| formula | space group | system | functional | least vertical distance from the electrons' band to the next, near its edge, in HSE06, up to 5 eV [eV] |
|---|---|---|---|---|
| MgGeAs2 (magnesium germanium arsenide) | I-42d | carriers: electrons | HSE06 | 0.22 |